Computed values

Q: What does PET-OMAD-S (machine-learned potential) give for TaW3 in Pm-3n?
A: The volume of the conventional unit cell (Z = 2) is 131.6 Å³ and the volume per atom is 16.44 Å³.